{"formula": "A-type Y2O3", "xc": "optB88-vdW", "unit cell volume [Å³]": 68.53, "number of formula units Z": 1}
{"formula": "rutile TiO2", "sg": "P42/mnm", "xc": "SevenNet-l3i5 (machine-learned potential)", "unit cell volume [Å³]": 64.21, "number of atoms in the cell": 6}
{"formula": "SnCdRb2Br6", "sg": "R3", "xc": "AM05", "unit cell volume (hexagonal axes, 30 atoms) [Å³]": 1060, "volume per atom [Å³]": 35.32}
{"formula": "Fe3SO6", "sg": "R3", "xc": "PBE+U", "volume of the conventional unit cell (hexagonal axes) [Å³]": 374.1, "number of atoms in the cell": 30}